First-principles data

Q: What does rVV10 give for ZnY2GeN4 [I-42m]?
A: The conventional cell volume (Z = 2) is 246.2 Å³.

Q: What does DFT-PBE give for Ba₃Al₂Si₂ [Immm, No. 71]?
A: The unit cell volume (14 atoms) is 441.0 Å³.

Task: estimate the DFT-r2SCAN result for NbTa₂CN₂ [P-6m2, No. 187].
Answer: conventional cell volume 66.70 Å³ and number of atoms in the cell 6

Task: estimate the r2SCAN+D3(BJ) result for ordered PtSe₁.₂Te₀.₈ [P3m1, No. 156].
Answer: unit cell volume 330.8 Å³ and number of atoms in the cell 15

Task: estimate the DFT-r2SCAN result for 4H-GeC [P6₃mc, No. 186].
Answer: conventional cell volume (Z = 4) 95.44 Å³ and volume per atom 11.93 Å³

Task: estimate the SevenNet-l3i5 (machine-learned potential) result for KLiTa₂O₆ [Pmm2, No. 25].
Answer: unit cell volume 129.7 Å³ and number of atoms in the cell 10

Task: estimate the r2SCAN+rVV10 result for BaCu₂AlSe₄ [I222, No. 23].
Answer: cell volume 388.3 Å³ and number of atoms in the cell 16

Q: What does DFT-HSE06 give for W₂HfSi₂C₅ [P3m1, No. 156]?
A: The volume of the conventional unit cell (Z = 1) is 123.7 Å³.

Task: estimate the DFT-r2SCAN result for CsZr₉Se₁₂ [P-62m, No. 189].
Answer: unit cell volume 581.0 Å³ and number of atoms in the cell 22

Task: estimate the DFT-PBEsol result for Mg₃Si₂ [P4/mbm, No. 127].
Answer: cell volume V 188.9 Å³ and number of formula units Z 2

Task: estimate the DFT-r2SCAN result for SrGdCrO₄ [C2/m, No. 12].
Answer: unit cell volume 357.6 Å³, number of formula units Z 4 and volume per atom 12.77 Å³

Q: What does PET-MAD-S 1.6 (machine-learned potential) give for InGaPAs [R3m, No. 160]?
A: The unit cell volume (hexagonal axes) is 291.6 Å³, the number of atoms in the cell is 12 and the volume per atom is 24.30 Å³.

Task: estimate the rev-vdW-DF2 result for Zr₂SnWS₆Se₂ [Cm, No. 8].
Answer: volume of the conventional unit cell 539.4 Å³ and number of formula units Z 2

Q: What does DFT-PBEsol give for Ga₇AlN₄P₄ [P3m1, No. 156]?
A: The cell volume V is 248.2 Å³ and the number of atoms in the cell is 16.

Q: What does rev-vdW-DF2 give for Sn3SSe3Te2 [P3m1]?
A: The unit cell volume (Z = 1) is 253.4 Å³.

Q: What does DFT-PBEsol give for Ti₆MoWFe₄ [I4/mmm, No. 139]?
A: The cell volume V is 324.3 Å³ and the number of formula units Z is 2.

Task: estimate the HISS result for ordered GeS₀.₈Te₀.₂ [I-4m2, No. 119] (remark: doubtful: it relaxed to a cell whose proportions differ from the given one's by over 8%).
Answer: volume of the conventional unit cell 464.5 Å³, number of atoms in the cell 20 and volume per atom 23.23 Å³

Q: What does DFT-r2SCAN give for BaCa2O3 [P3]?
A: The unit cell volume (Z = 12) is 1198 Å³.

Task: estimate the DFT-PBEsol result for Al₂AsPO₈ [I-4, No. 82].
Answer: volume of the conventional unit cell 773.5 Å³, number of formula units Z 4 and volume per atom 16.11 Å³

Q: What does BEEF-vdW give for RhCu₆ [R-3m, No. 166]?
A: The cell volume (hexagonal axes, 21 atoms) is 267.0 Å³.

Task: estimate the DFT (LDA) result for Mo₆AlSn [Pm-3, No. 200].
Answer: conventional cell volume 122.5 Å³ and number of atoms in the cell 8

Task: estimate the PET-OMat-S (machine-learned potential) result for Cu₂MgSiSSe₃ [Cm, No. 8].
Answer: unit cell volume 344.2 Å³ and number of formula units Z 2

Task: estimate the DFT (LDA) result for NaLaPb2 [P4/mmm].
Answer: volume of the conventional unit cell 110.5 Å³ and number of atoms in the cell 4

Q: What does DFT-PBE give for HgZrN₂ [R-3m, No. 166]?
A: The volume of the unit cell (hexagonal axes) is 165.5 Å³ and the number of atoms in the cell is 12.

Q: What does DFT-PBEsol give for cubic K₂SiF₆?
A: The conventional cell volume is 529.2 Å³, the number of formula units Z is 4 and the volume per atom is 14.70 Å³.

Task: estimate the DFT-r2SCAN result for K2CuF4 [Cmce].
Answer: unit-cell volume 432.3 Å³ and number of formula units Z 4

Q: What does DFT-r2SCAN give for ReO3 [P6/mmm]?
A: The volume of the unit cell (12 atoms) is 173.2 Å³.

Q: What does PBE+D4 give for Mg₂AgAu [P4/mmm, No. 123]?
A: The unit-cell volume (4 atoms) is 71.35 Å³ and the volume per atom is 17.84 Å³.

Task: estimate the r2SCAN+U result for BaYVO₄ [Pnma, No. 62].
Answer: unit cell volume 769.4 Å³, number of formula units Z 8 and volume per atom 13.74 Å³

Task: estimate the DFT-r2SCAN result for Y₂Pt₆B [Fm-3m, No. 225].
Answer: unit cell volume (36 atoms) 588.5 Å³

Task: estimate the DFT-PBEsol result for CrB-type NiB.
Answer: volume of the unit cell (Z = 4) 62.76 Å³ and volume per atom 7.845 Å³

Q: What does DFT-r2SCAN give for BiF₃ [Cmcm, No. 63]?
A: The unit cell volume (16 atoms) is 220.6 Å³.